Simulation summary

Q: What does DFT-r2SCAN give for Mg<sub>2</sub>AgAu<sub>2</sub> (No. 127)?
A: The calculated electronic band gap E<sub>g</sub> with SOC included is 0.00 eV.

Q: What does DFT-r2SCAN give for Ti<sub>5</sub>CSb<sub>3</sub> (No. 193)?
A: The calculated electronic band gap E<sub>g</sub> with SOC included is 0.00 eV.

Q: What does DFT-HSE06 give for LaIn5(BO3)6 (P-3)?
A: The calculated electronic band gap E<sub>g</sub> with SOC included is 4.72 eV.

Task: estimate the DFT-r2SCAN result for Sc4TeSe (P21/m).
Answer: calculated electronic band gap E<sub>g</sub> with SOC included 0.00 eV